Computed values

BaMoO3 (P4/mmm, no. 123) by r2SCAN+U, at 300 K with vibrations → volume at 300 K with vibrations by r2SCAN+U 13.75 Å³ per atom
Y2Hf2Ni3 (R-3m, no. 166) by LDA (remark: doubtful: it includes the strain energy of another functional's geometry) → energy of formation -0.30 eV per atom
Pd5Ga3 (Pbam, no. 55) by r²SCAN → plasma frequency 3.65 eV, rms Fermi velocity 4.36 ×10⁵ m/s, resistivity times mean free path 18.1 ×10⁻¹⁶ Ω m², lowest plasma frequency 3.45 eV, highest plasma frequency 3.93 eV, resistivity times mean free path along best axis 14.9 ×10⁻¹⁶ Ω m²
5H-CaAlSi (P-6m2, no. 187) by r²SCAN → mean Bader basin volume (Ca) 14.7 Å³, mean Bader basin volume (Al) 13.9 Å³, mean Bader basin volume (Si) 38.1 Å³
YZr3N4 (Pm-3m) by r²SCAN → density of states within about 0.2 eV of the Fermi level 0.280 states/eV per atom
SrY2Zn6 (P6/mmm, no. 191) by r²SCAN → electrons per atom (filled shells, Y 4d) 2.6, band centre from the Fermi level (filled shells, Y 4d) -1.78 eV, electrons per atom (filled shells, Zn 3d) 10, band centre from the Fermi level (filled shells, Zn 3d) -7.20 eV
Y6ZnBi2 (P-62m) by r2SCAN+rVV10 → mean Bader basin volume (Y) 21.7 Å³, mean Bader basin volume (Zn) 36.8 Å³, mean Bader basin volume (Bi) 45.0 Å³
MoNi2Pt (Pnma) by r²SCAN → permittivity at 633 nm (ε1) 6.5, permittivity at 633 nm (ε2) 48